crystal  space group  method  remark  result
SrSn2As2  P-3m1  HSE06  -  volume of the conventional unit cell (Z = 1) 148.4 Å³; volume per atom 29.67 Å³
Li$_8$Sr$_3$Ca$_3$Si$_4$N$_{12}$  P2  r²SCAN  -  volume of the conventional unit cell 348.3 Å³; number of formula units Z 1; volume per atom 11.61 Å³
Li$_2$IrGa  F-43m  HISS  -  volume of the conventional unit cell 208.0 Å³; number of atoms in the cell 16
CaAgAs  I4$_1$md  WC  -  volume of the conventional unit cell (12 atoms) 277.2 Å³; volume per atom 23.10 Å³
Sc$_6$MgHf$_2$  P-6m2  r²SCAN  -  volume of the conventional unit cell (9 atoms) 218.2 Å³; volume per atom 24.24 Å³
Ca2RuBiO6  C2/m  LDA  doubtful  volume of the conventional unit cell (Z = 2) 258.6 Å³
CsTlCeF$_6$  P312  r²SCAN  -  volume of the conventional unit cell 224.6 Å³; number of atoms in the cell 9
Zr2N  P-31m  r²SCAN  -  volume of the conventional unit cell (9 atoms) 144.1 Å³
Ga$_2$AlSb$_3$  Imm2  vdW-DF-C09  -  volume of the conventional unit cell (12 atoms) 353.7 Å³
Pt$_2$GeSi  Pmn2$_1$  PET-OMat-S (machine-learned potential)  -  volume of the conventional unit cell 128.5 Å³; number of atoms in the cell 8
scheelite-type LuVO4  I41/a  r²SCAN  -  volume of the conventional unit cell 273.2 Å³; number of formula units Z 4
Pb$_3$Mg$_3$S$_2$Se$_4$  P4mm  GGA-PBE  -  volume of the conventional unit cell (Z = 1) 301.6 Å³